Computed values

LDA run on SrPtSn in P4/nmm (remark: doubtful: it includes the strain energy of another functional's geometry) finished: heat of formation = -0.7 eV per atom